DFT results

## LaCoGaN [P4/nmm]
DFT (r2SCAN) results
electron occupation of the 5d subshell per lanthanum atom: 1.7
La 5d-band center vs. EF (occupied states): -2.76 eV
electron occupation of the 4f subshell per lanthanum atom: 0.2
La 4f-band center vs. EF (occupied states): -2.25 eV
electron occupation of the 3d subshell per cobalt atom: 7.8
Co 3d-band center vs. EF (occupied states): -1.72 eV

## CaInAlCl₅F [P1]
DFT (PBEsol) results
bulk modulus: 16 GPa

## La₃RuI₃ [P2₁/m]
hybrid DFT (HSE06) results
computed smallest direct band-gap energy Eg,dir: 0.17 eV
computed band gap including spin-orbit coupling: 0.12 eV
computed minimum vertical band gap in the presence of SOC: 0.16 eV

## Ag₂CdPdF₆ [C2/m]
DFT (r2SCAN) results
electron occupation of the 4d subshell per silver atom: 9.9
mean energy of the filled silver 4d states measured from the valence band edge: -1.24 eV
electron occupation of the 4d subshell per cadmium atom: 9.9
mean energy of the filled cadmium 4d states measured from the valence band edge: -6.93 eV
electron occupation of the 4d subshell per palladium atom: 8.4
mean energy of the filled palladium 4d states measured from the valence band edge: -2.10 eV